La3Pt4Ga2 (space group C2/m) by DFT (r2SCAN) → convex hull distance ΔE_hull 18 meV/atom, energy of cohesion 5.62 eV atom⁻¹, DOS(EF) 0.79 per eV per atom, band value of the electronic specific heat coefficient 16.65 mJ/(mol K²), ρ 11.13 g/cm³, E_form (SOC) -1.123 eV atom⁻¹